First-principles data

1. RhAg2RbF6 [R-3]: rVV10 calculated smallest direct gap 1.453 eV
2. WZn3N4 [I-42m]: DFT (LDA) calculated smallest direct gap 2.207 eV